Simulation summary

With DFT (PBEsol), we obtain for Pb2HfTiO6 [I4mm] a volume of the unit cell of 264.0 Å³, a number of atoms in the cell of 20 and a volume per atom of 13.20 Å³.